Calculations on CaRuF₅ (C2/c) with DFT-r2SCAN yield a volume of the unit cell (28 atoms) of 420.8 Å³.
Calculations on TiNbN₂ (R3̄m) with DFT-PBEsol yield a volume of the unit cell (hexagonal axes, 12 atoms) of 118.8 Å³.
Calculations on RbGe₃As₃ (Cmc2₁) with DFT-r2SCAN yield a volume of the unit cell of 780.1 Å³, a number of formula units Z of 4 and a volume per atom of 27.86 Å³.
With DFT-r2SCAN, we obtain for ScNbC₂ (R3̄m) a volume of the unit cell (hexagonal axes, Z = 3) of 141.2 Å³.
Calculations on CaMnCl₆ (C2) with r2SCAN+rVV10 yield a volume of the unit cell of 410.8 Å³ and a number of formula units Z of 2.
With rMS-RPBEl, we obtain for HfSi (Fm-3m) a volume of the unit cell of 152.4 Å³ and a number of formula units Z of 4.
With DFT-r2SCAN, we obtain for Ni₈RuRh₂ (C2/m) a volume of the unit cell of 255.2 Å³ and a number of atoms in the cell of 22.
With DFT-PBEsol, we obtain for Ba₂HfBiO₆ (C2/m) a volume of the unit cell (Z = 2) of 309.6 Å³ and a volume per atom of 15.48 Å³.
With DFT-PBEsol, we obtain for beta-quartz SiO₂ a volume of the unit cell (9 atoms) of 124.1 Å³ and a volume per atom of 13.79 Å³.
Calculations on Y₄AsS₃ (I4/mmm) with DFT-r2SCAN yield a volume of the unit cell (16 atoms) of 352.5 Å³.
Calculations on Sn2SSe (P4/nmm) with SevenNet-l3i5 (machine-learned potential) yield a volume of the unit cell of 210.9 Å³ and a number of atoms in the cell of 8.
Calculations on Zr10NiSnAs4 (I422) with DFT-PBE yield a volume of the unit cell of 631.7 Å³, a number of atoms in the cell of 32 and a volume per atom of 19.74 Å³.
Calculations on Mn6FePt (P4/mmm) with DFT-r2SCAN yield a volume of the unit cell (Z = 1) of 112.2 Å³.
Calculations on La2MgSnTe6 (Pm) with r2SCAN+rVV10 yield a volume of the unit cell of 2586 Å³, a number of atoms in the cell of 80 and a volume per atom of 32.33 Å³.
With DFT-r2SCAN, we obtain for MgScNi (P6̄2m) a volume of the unit cell of 157.6 Å³ and a number of formula units Z of 3.
With DFT-PBEsol, we obtain for La₂InTe (Pmmm) a volume of the unit cell of 132.4 Å³, a number of atoms in the cell of 4 and a volume per atom of 33.10 Å³.
Calculations on Ti₂CS₂ (I4/mmm) with PBE+D3(BJ) yield a volume of the unit cell (10 atoms) of 164.9 Å³ and a volume per atom of 16.49 Å³.
Calculations on Ag₅InF₈ (C2/m) with DFT-r2SCAN yield a volume of the unit cell (Z = 2) of 437.3 Å³.
With r2SCAN+rVV10, we obtain for CaMgAsBr (R3̄m) a volume of the unit cell (hexagonal axes) of 637.7 Å³ and a number of formula units Z of 6.
Calculations on NaAlSi (P4/nmm) with PBE+D3(BJ) yield a volume of the unit cell of 119.8 Å³, a number of atoms in the cell of 6 and a volume per atom of 19.96 Å³.
With rVV10, we obtain for Ge₂Te (P2₁/m) a volume of the unit cell (Z = 2) of 175.3 Å³.
Calculations on ZnSnO₃ (Amm2) with DFT-HSE06 yield a volume of the unit cell of 168.2 Å³ and a number of formula units Z of 2.
With DFT-PBE, we obtain for Fe3P (I-4) a volume of the unit cell (32 atoms) of 357.8 Å³ and a volume per atom of 11.18 Å³.
Calculations on NiPd₂Zn (P4/mmm) with DFT-r2SCAN yield a volume of the unit cell (Z = 1) of 53.68 Å³.
With PET-OMat-S (machine-learned potential), we obtain for CaHgI2 (R-3m) a volume of the unit cell (hexagonal axes) of 583.6 Å³ and a number of atoms in the cell of 12.
With r2SCAN-L, we obtain for Pt₃S₂ (R32) a volume of the unit cell (hexagonal axes, 15 atoms) of 263.1 Å³ and a volume per atom of 17.54 Å³.
Calculations on CdS (P4₂/mnm) with Stillinger-Weber (force field) yield a volume of the unit cell (Z = 4) of 218.5 Å³.
Calculations on Cs2FeF5 (P4/mmm) with PET-OMat-S (machine-learned potential) yield a volume of the unit cell of 183.9 Å³ and a number of atoms in the cell of 8.
With PET-MAD-S 1.6 (machine-learned potential), we obtain for galena (PbS) (Fm3̄m) a volume of the unit cell (Z = 4) of 214.3 Å³ and a volume per atom of 26.78 Å³.
Calculations on HfTi₃ (P6₃/mmc) with DFT-PBEsol yield a volume of the unit cell of 143.7 Å³ and a number of formula units Z of 2.
Calculations on Mg₂Ni₂In₃ (C2/m) with DFT-r2SCAN yield a volume of the unit cell of 261.4 Å³ and a number of atoms in the cell of 14.
With DFT-r2SCAN, we obtain for Cu₂P (Fm3̄m) a volume of the unit cell (12 atoms) of 161.5 Å³ and a volume per atom of 13.46 Å³.